{"compound": "Ba2CaSnSe4", "space_group": "P2/m", "system": "holes", "method": "r²SCAN + SOC", "maximum PF/τ at room temperature [×10¹⁰ W/(m K² s)]": 20, "maximum PF/τ at 600 K [×10¹⁰ W/(m K² s)]": 38, "maximum PF/τ at 900 K [×10¹⁰ W/(m K² s)]": 42}
{"compound": "Al5O3N3", "space_group": "Pmm2", "system": "holes", "method": "HSE06 + SOC", "maximum PF/τ at room temperature [×10¹⁰ W/(m K² s)]": 18, "maximum PF/τ at 600 K [×10¹⁰ W/(m K² s)]": 24, "maximum PF/τ at 900 K [×10¹⁰ W/(m K² s)]": 28}